Calculated properties

Ce5P4S (Immm) by DFT (r2SCAN) -> atomic volume 26 A^3/atom
HfW (#227) by RPA@r²SCAN -> ΔH_f 0.2 eV atom⁻¹
MgO (Fm-3m), Na on Mg's site next to Na on Mg's site by DFT (r2SCAN) -> complex binding energy (Na_{Mg}^{-} + Na_{Mg}^{-} → (Na_{Mg}–Na_{Mg})^{2-}, positive if bound) -0.42 eV
ordered Hf0.5Zr0.5O2 (#7), F_{O}–Al_{Zr} center, an ordered alloy by hybrid DFT (HSE06) (remark: the host may rearrange around Al_Zr(+1)) -> complex binding energy (Fermi level at the host's own trapped hole's level, positive if bound) 0.02 eV
TlCu2Br2Cl (#63) by r²SCAN+rVV10 shifted to the HSE06 gap -> photon energy at which the direct absorption coefficient reaches 1 μm⁻¹ 3.53 eV, calculated optical absorption onset relative to E_g 0.28 eV, photon energy at which the direct absorption coefficient reaches 10 μm⁻¹ 3.91 eV, direct optical absorption coefficient α at λ = 589 nm 0.00 per μm, ideal solar cell efficiency for a 0.5 μm thick absorber with direct absorption only 1.1 %
AgCuAl (P21/m), (100) surface, 8.2 Å film by DFT (r2SCAN) -> surface energy 1.2 J/m2
PdAgAu6 (#123) by DFT (r2SCAN) -> elastic constant C11 197 GPa, elastic constant C12 119 GPa, elastic constant C13 139 GPa, elastic constant C33 171 GPa, elastic constant C44 35.7 GPa, elastic constant C66 14.7 GPa
TiS2 (#166), mobile holes (h⁺) by HSE06 with spin–orbit coupling -> thermopower S with 1e+18 carriers/cm³ at 600 K 502 μV/K, thermopower S with 1e+19 carriers/cm³ at 600 K 354 μV/K, thermopower S with 1e+20 carriers/cm³ at 600 K 178 μV/K, thermopower S with 1e+21 carriers/cm³ at 600 K 53 μV/K